Computed values

Crystal; Space group; Case; Method; Result
FePdOTe; P4/nmm, No. 129; -1.5% strain along the [110] axis, no transverse cell relaxation; PBEsol+DMFT; "maximum long-time d-shell magnetic moment in the paramagnetic phase 3.028 μ_B; maximum instantaneous local moment of a d shell 3.186 μ_B"
Mg₀.₃₃₃Ni₀.₆₆₇Ta₂O₆; P4₂/mnm, No. 136; random substitutional alloy; r²SCAN+U; V/N 11.3 Å3/atom
SrMgAu4Sn2; R-3m; -; r²SCAN; "average atomic basin volume of strontium from Bader analysis 19.4 Å³; average atomic basin volume of magnesium from Bader analysis 5.6 Å³; average atomic basin volume of gold from Bader analysis 27.2 Å³; average atomic basin volume of tin from Bader analysis 22.8 Å³"
GeAs₃; R-3m, No. 166; -; r²SCAN+rVV10; "magnitude of CQ(As) 50.0 MHz; maximum arsenic nuclear quadrupole resonance (NQR) frequency 27.9 MHz"